* Mn2CrS6 (C2/m): r²SCAN+rVV10 (remark: has imaginary modes) largest imaginary phonon frequency -130 cm^-1, maximum phonon frequency 369 cm^-1
* LuNiPb (P-62m): r²SCAN (remark: has imaginary modes) largest imaginary phonon frequency -20 cm^-1, maximum phonon frequency 192 cm^-1
* La2AgCuO2S2 (P-4m2): r²SCAN (remark: has imaginary modes) largest imaginary phonon frequency -60 cm^-1, maximum phonon frequency 549 cm^-1, zone-center wavenumber ν_LO of the highest longitudinal mode 549 cm^-1
* Ba3CaPa2O9 (P-3m1): r²SCAN (remark: has imaginary modes) largest imaginary phonon frequency -154 cm^-1, maximum phonon frequency 784 cm^-1
* Mn2ZrO6 (C2/m): r²SCAN+U (remark: has imaginary modes) largest imaginary phonon frequency -135 cm^-1, maximum phonon frequency 797 cm^-1